We ran r2SCAN+U on monoclinic V3MgO8 (C2/c) and found that its a-axis hole effective mass is 3.3 mₑ and its b-axis hole mass m_h,b is 3.8 mₑ.

When triclinic PdS6Br2 (P-1) (+1% uniaxial strain along [001]) is calculated with SCAN, the theoretical energy gap is 1.28 eV.